{"formula": "B4AsP3", "sg": "P-43m, cubic", "case": "temperature: 300", "xc": "r2SCAN meta-GGA", "lattice thermal conductivity along c at 300 K by the Boltzmann equation in r2SCAN [W/(m K)]": 334.90}
{"formula": "Y3Mg3Pd2Zn", "sg": "P-62m", "xc": "r2SCAN meta-GGA", "permittivity at 633 nm (ε1)": -9.1, "permittivity at 633 nm (ε2)": 18}
{"formula": "BaNiZnGa2", "sg": "P4/mmm", "xc": "r2SCAN meta-GGA", "states at the Fermi level per eV per atom of its element (Ba 5d)": 0.53, "states at the Fermi level per eV per atom of its element (Ni 3d)": 0.39, "states at the Fermi level per eV per atom of its element (Zn 3d)": 0.005, "states at the Fermi level per eV per atom of its element (Ga 4s)": 0.020, "states at the Fermi level per eV per atom of its element (Ga 4p)": 0.34}
{"formula": "K3LiZn2H8", "sg": "P-3m1", "xc": "r2SCAN meta-GGA", "electron density of states mass [m_e]": 0.92, "effective density of conduction states at 300 K [per cm³]": 2.2e+19, "distance to the next conduction band [eV]": 0.93, "hole mass [m_e]": 1.5, "hole density of states mass [m_e]": 4.0, "effective density of valence states at 300 K [per cm³]": 2e+20}
{"formula": "potassium thallium tungsten selenide KTlWSe4", "sg": "P21/m, monoclinic", "xc": "r2SCAN+rVV10", "electrons per atom (filled shells, K 3p)": 6.0, "band centre from the valence band top (filled shells, K 3p) [eV]": -13.25, "electrons per atom (filled shells, Tl 6s)": 1.9, "band centre from the valence band top (filled shells, Tl 6s) [eV]": -4.25, "electrons per atom (filled shells, Tl 6p)": 0.9, "electrons per atom (filled shells, W 5d)": 4.7}
{"formula": "ZnNiCoFeN", "sg": "Pmmm, orthorhombic", "xc": "DFT (PBEsol)", "magnetic moment [μB/atom]": 0.54}
{"formula": "CdHgZn2S3Se", "sg": "Cm", "xc": "HSE06 hybrid DFT", "density [g/cm³]": 5.458, "mean distance to the nearest neighbour [Å]": 2.418, "lattice constant a [Å]": 14.98, "lattice constant b [Å]": 4.041, "lattice constant c [Å]": 7.031, "β of the conventional cell [°]": 117.8}
{"formula": "V2WMn3", "sg": "P4/mmm", "xc": "r2SCAN meta-GGA", "computed band gap with spin-orbit coupling [eV]": 0.00}